First-principles data

Q: What does r2SCAN meta-GGA give for Ga7AsN6 (space group R3, No. 146)?
A: The unit cell volume (hexagonal axes) is 530.0 Å³, the number of formula units Z is 3 and the volume per atom is 12.62 Å³.

Task: estimate the DFT (PBEsol) result for quaternary Heusler CrFeCoGa (space group F-43m) (remark: doubtful).
Answer: cell volume (16 atoms) 193.0 Å³ and volume per atom 12.06 Å³

Q: What does r2SCAN meta-GGA give for KHS (space group P21/m, No. 11)?
A: The cell volume is 138.8 Å³ and the number of formula units Z is 2.

Q: What does r²SCAN+D3(BJ) give for Hf2VTe6 (space group C2/m, No. 12)?
A: The conventional cell volume (Z = 2) is 537.0 Å³.

Task: estimate the r2SCAN meta-GGA result for MgZn7Pd2O10 (space group Pmm2, No. 25).
Answer: unit cell volume (20 atoms) 239.4 Å³

Task: estimate the r2SCAN meta-GGA result for BaBTe3 (space group P1).
Answer: volume of the conventional unit cell 366.0 Å³, number of formula units Z 2 and volume per atom 36.60 Å³

Task: estimate the PET-OMat-S (machine-learned potential) result for Co3Cu4 (space group R-3m, No. 166).
Answer: unit cell volume (hexagonal axes, 21 atoms) 238.8 Å³ and volume per atom 11.37 Å³

Task: estimate the r2SCAN meta-GGA result for RbKNpF6 (space group P-31c, No. 163).
Answer: unit cell volume (18 atoms) 395.5 Å³

Q: What does rSCAN give for Ba2PCl (space group R-3m, No. 166)?
A: The unit cell volume (hexagonal axes) is 424.7 Å³ and the number of atoms in the cell is 12.

Task: estimate the r²SCAN+U+rVV10 result for KCuMoCl6 (space group C2/c, No. 15).
Answer: cell volume (Z = 4) 949.3 Å³ and volume per atom 26.37 Å³

Q: What does r²SCAN+rVV10 give for Ag2Ga (space group P-62m, No. 189)?
A: The unit-cell volume (9 atoms) is 148.1 Å³.

Task: estimate the DFT-LDA result for GeSi3C4 (space group Pmm2, No. 25).
Answer: cell volume (8 atoms) 86.59 Å³ and volume per atom 10.82 Å³